DFT results

Calculations on tetragonal In$_{2}$SiSe (I$\bar{4}$2d) with HSE06 yield a unit cell volume of 463.0 Å³, a number of formula units Z of 4 and a volume per atom of 28.94 Å³.
Calculations on monoclinic Zr$_{2}$GaGe (P2$_{1}$/m) with r2SCAN yield a unit cell volume (8 atoms) of 151.4 Å³.
Calculations on monoclinic TaNb$_{2}$VO$_{10}$ (Pm) with PET-MAD-S 1.6 (machine-learned potential) yield a cell volume V (14 atoms) of 188.7 Å³ and a volume per atom of 13.48 Å³.
With r2SCAN, we obtain for hexagonal LaNi$_{2}$In$_{3}$ (P6/mmm) a volume of the conventional unit cell (Z = 3) of 364.5 Å³.
Calculations on TlCu2InCl6 (R-3) with r2SCAN yield a cell volume (hexagonal axes) of 826.9 Å³, a number of atoms in the cell of 30 and a volume per atom of 27.56 Å³.
Calculations on trigonal Cs$_{2}$HfVBr$_{6}$ (P$\bar{3}$m1) with PBEsol yield a cell volume (10 atoms) of 300.1 Å³.
With r2SCAN+rVV10, we obtain for monoclinic Ir$_{2}$WO$_{7}$ (Pc) a cell volume V of 882.4 Å³, a number of atoms in the cell of 80 and a volume per atom of 11.03 Å³.
Calculations on SrLaAsTe (P4/mmm) with r2SCAN+rVV10 yield a unit cell volume (Z = 1) of 131.2 Å³.
Calculations on rock-salt HfN (Fm$\bar{3}$m) with r2SCAN yield a cell volume V (Z = 4) of 92.66 Å³.
Calculations on cubic Zn$_{2}$SeO$_{3}$ (Pn$\bar{3}$m) with r2SCAN yield a unit-cell volume (12 atoms) of 149.4 Å³.
With PW91, we obtain for rock-salt ScN (Fm$\bar{3}$m) a unit cell volume of 91.95 Å³ and a number of atoms in the cell of 8.
With HSE06, we obtain for rhombohedral MnGe$_{4}$S$_{2}$Se$_{3}$ (R3m) (remark: not the ground state) a unit cell volume (hexagonal axes) of 646.9 Å³ and a number of formula units Z of 3.